Computed values

Ge3MgMn4 (space group No. 129) by r2SCAN (remark: the magnetic order is undecided) → net magnetic moment 2.07 μB per formula unit
ClSSm (space group No. 59) by PBE (remark: 4f moments left out) → net magnetic moment 0.00 μB per formula unit
CsPbFe2Cl8 (space group P-1) by r²SCAN+U+rVV10 → net magnetic moment 9.0 μB per formula unit
O5V2 (space group No. 8) by r²SCAN+rVV10 → net magnetic moment 0.00 μB per formula unit
CdMgS2 (space group No. 92) by r²SCAN+rVV10 → net magnetic moment 0.00 μB per formula unit
Lu2Mg5S8 (space group No. 71) by r2SCAN → net magnetic moment 0.00 μB per formula unit
Al7Cu2Rh (space group No. 128) by r2SCAN → net magnetic moment 0.00 μB per formula unit
Br3ClGa2 (space group No. 8) by r²SCAN+rVV10 → net magnetic moment 0.00 μB per formula unit
I4SrV (space group No. 10) by r²SCAN+D3(BJ) (remark: another spin order may be lower) → net magnetic moment 3.00 μB per formula unit
C2Cr (space group No. 191) by r2SCAN (remark: not the ground state) → net magnetic moment 2.39 μB per formula unit
SbTe4V (space group No. 194) by optB86b-vdW (remark: another spin order may be lower) → net magnetic moment 1.09 μB per formula unit
BaCdPt (space group No. 62) by r2SCAN → net magnetic moment 0.00 μB per formula unit
P4Sc3Th (space group No. 65) by r²SCAN+rVV10 → net magnetic moment 0.00 μB per formula unit
Au2CaGd (space group No. 225) by r2SCAN → net magnetic moment 0.00 μB per formula unit
CoCu3 (space group No. 139) by HSE06 (remark: another spin order may be lower) → net magnetic moment 1.96 μB per formula unit
B10Sc2Ti3 (space group No. 191) by r2SCAN → net magnetic moment 0.00 μB per formula unit
LiNbO3-type NiO3Pb by r²SCAN+U → net magnetic moment 0.00 μB per formula unit
F4Li2V (space group No. 74) by r²SCAN+U → net magnetic moment 0.00 μB per formula unit
GeO2Si2 (space group No. 136) by r2SCAN → net magnetic moment 0.00 μB per formula unit
spinel Cr2FeS4 (space group No. 227) by LDA → net magnetic moment 2.07 μB per formula unit
FeNbSb half-Heusler by r²SCAN+D4 → net magnetic moment 0.00 μB per formula unit
BLaN2 (space group No. 4) by r²SCAN+rVV10 → net magnetic moment 0.00 μB per formula unit
CuLiS (space group No. 194) by r²SCAN+rVV10 → net magnetic moment 0.00 μB per formula unit
Ba2MnO2P2Zn2 (space group No. 139) by optB88-vdW (remark: other calculations of this phase find no net moment) → net magnetic moment 4.52 μB per formula unit